With r2SCAN, we obtain for Fe₃CoN (space group No. 221) a unit cell volume of 53.60 Å³, a number of formula units Z of 1 and a volume per atom of 10.72 Å³.

Calculations on Mg₂CdHgS₂Se₂ (space group No. 25) with r2SCAN yield a cell volume of 206.8 Å³ and a number of atoms in the cell of 8.

With LDA, we obtain for MgNi₃Sc₄ (space group No. 229) a unit-cell volume (16 atoms) of 253.4 Å³ and a volume per atom of 15.84 Å³.

Calculations on NiCu4 (space group C2/m) with EAM (force field) yield a unit cell volume (10 atoms) of 116.6 Å³ and a volume per atom of 11.66 Å³.

Calculations on Cs2SrZn2Se4 (space group C2/m) with HSE06 yield a unit cell volume (18 atoms) of 572.1 Å³ and a volume per atom of 31.78 Å³.

With PBE, we obtain for Pd₂NiSn (space group No. 59) a volume of the conventional unit cell of 123.7 Å³ and a number of atoms in the cell of 8.

Calculations on Mo3B4 (space group Immm) with r2SCAN+D3(BJ)-ATM yield a cell volume (14 atoms) of 133.6 Å³.

With r2SCAN+rVV10, we obtain for GaBN₂ (space group No. 25) a volume of the conventional unit cell (8 atoms) of 89.01 Å³.

Calculations on Ni (space group Fm-3m) with PBE yield a unit cell volume (4 atoms) of 43.49 Å³.

Calculations on MgZn₃Se₃Te (space group No. 156) with PBEsol yield a volume of the conventional unit cell of 197.4 Å³, a number of formula units Z of 1 and a volume per atom of 24.68 Å³.

With WC, we obtain for Hf₂PdCu (space group No. 123) a unit cell volume of 68.52 Å³ and a number of formula units Z of 1.

With MACE-MPA-0 (machine-learned potential), we obtain for Ca₂Ir₂GaSi (space group No. 99) a volume of the unit cell of 123.3 Å³, a number of formula units Z of 1 and a volume per atom of 20.55 Å³.

Calculations on Ru₄CoNi₃ (space group No. 44) with PET-OMat-S (machine-learned potential) yield a unit cell volume of 198.8 Å³ and a number of atoms in the cell of 16.

With r2SCAN+rVV10, we obtain for Zr2BSe2 (space group P-3m1) a cell volume V (Z = 1) of 103.1 Å³.

Calculations on SrPrCrO₄ (space group No. 107) with r2SCAN+U yield a conventional cell volume (14 atoms) of 184.0 Å³.

Calculations on Pt₃Cu₂ (space group No. 166) with PET-MAD-S 1.6 (machine-learned potential) yield a unit-cell volume (hexagonal axes, Z = 3) of 209.3 Å³.

With PBEsol, we obtain for Sc₂Pd₃Au₄ (space group No. 12) a volume of the unit cell of 298.1 Å³ and a number of atoms in the cell of 18.

Calculations on Sr₂Os₂O₇ (space group No. 227) with r2SCAN yield a volume of the conventional unit cell of 1147 Å³ and a number of formula units Z of 8.

With LDA, we obtain for HfTiNbSn (space group No. 99) a unit cell volume of 73.95 Å³ and a number of atoms in the cell of 4.

Calculations on Nb₂AlC MAX phase with optPBE-vdW yield a volume of the unit cell (Z = 2) of 118.1 Å³ and a volume per atom of 14.76 Å³.

With vdW-DF2, we obtain for TiSi₃O₈ (space group No. 12) a unit cell volume of 218.5 Å³ and a number of atoms in the cell of 24.

With PET-OMat-S (machine-learned potential), we obtain for Hf₂BTe (space group No. 166) a volume of the unit cell (hexagonal axes, Z = 3) of 227.0 Å³.

Calculations on Ir₃Co₄ (space group No. 166) with SevenNet-l3i5 (machine-learned potential) yield a unit-cell volume (hexagonal axes) of 267.4 Å³ and a number of formula units Z of 3.

Calculations on VOClBr (space group Imm2) with vdW-DF-C09 yield a cell volume (Z = 2) of 150.7 Å³.